DFT results

tetragonal Co2 Ir1 Rh1 (space group I-4m2); r²SCAN; shortest Co–Co distance 2.61 Å; Co–Ir nearest-neighbor distance 2.61 Å; Co–Rh nearest-neighbor distance 2.61 Å